Simulation summary

crystal & symmetry & theory & result \\
\hline
NiPt$_3$Au$_4$ & R$\bar{3}$m & GGA-PBEsol & volume of the unit cell (hexagonal axes, 24 atoms) 371.6 Å³ \\
Hf$_2$SiGeO$_8$ & I$\bar{4}$m2 & HSE & volume of the unit cell 268.9 Å³; number of atoms in the cell 24; volume per atom 11.21 Å³ \\
CaZn$_2$N$_2$ & P2/m & GGA-PBEsol & volume of the unit cell (Z = 1) 66.09 Å³ \\
silicon carbide & R$\bar{3}$m & PET-OMAD-S (machine-learned potential) & volume of the unit cell (hexagonal axes) 130.4 Å³; number of formula units Z 6 \\
TiTaSi & Pnma & AM05 & volume of the unit cell (Z = 4) 190.8 Å³ \\
NSe2 & P1 & r2SCAN+rVV10 & volume of the unit cell (Z = 2) 167.9 Å³ \\
Ta$_2$Nb$_3$VN$_6$ & P3m1 & GGA-PBEsol & volume of the unit cell (Z = 1) 123.7 Å³; volume per atom 10.31 Å³ \\
In$_5$I$_4$Cl & I4 & r2SCAN+rVV10 & volume of the unit cell 730.6 Å³; number of formula units Z 2 \\
K$_2$Zn$_3$SiAs$_4$ & Ibam & r²SCAN & volume of the unit cell (Z = 4) 938.0 Å³ \\
bismuth oxysulfide & I4/mmm & r2SCAN+D4 & volume of the unit cell (Z = 2) 175.5 Å³ \\
IrPS & P213 & r2SCAN+rVV10 & volume of the unit cell (12 atoms) 180.7 Å³ \\
Au2In2SnSb & R3m & GGA-PBEsol & volume of the unit cell (hexagonal axes, 18 atoms) 437.4 Å³ \\